First-principles data

Hf2NbN3 (space group Cmcm) was studied in DFT-r2SCAN, where its magnetic moment equals 0.00 μB/formula unit.
Pt₂Mn (space group Immm) was studied in DFT-r2SCAN (remark: not the ground state), where its total spin moment equals 4.23 μB per formula unit.
Ca₃BaSe₄ (space group P6̄m2) was studied in DFT-r2SCAN, where its total spin moment equals 0.00 μB per formula unit.
VTa₃S₈ (space group P3m1) was studied in PBE+D3(BJ) (remark: another spin order may be lower), where its net magnetic moment equals 0.87 μB/formula unit.
Within DFT-r2SCAN, LiSrSbS3 (space group P21/c) is found to have a total spin moment of 0.00 μB per formula unit.
Within DFT-r2SCAN, GeIr2Se4 (space group C2/m) is found to have a magnetic moment of 0.00 μB per formula unit.
Within rVV10, Pd₄Co₃Fe₃ (space group P3m1) (remark: another spin order may be lower) is found to have a magnetic moment per formula unit of 14.30 μB.
L12 Fe3Pt (space group Pm-3m) was studied in DFT-PBEsol, where its net magnetic moment equals 8.09 μB/formula unit.
Within DFT-r2SCAN, LaTlP₂S₆ (space group P2₁/c) is found to have a total spin moment of 0.00 μB/formula unit.
VCuO₃ (space group C2/c) was studied in r²SCAN+rVV10, where its magnetic moment equals 0.00 μB/formula unit.
potassium orthovanadate (K₃VO₄) (space group Pmn2₁) was studied in DFT-r2SCAN, where its total spin moment per formula unit equals 0.00 μB.
Within r²SCAN+rVV10, Cd₂AsCl₂ (space group P2₁/c) is found to have a net magnetic moment per f.u. of 0.00 μ_B.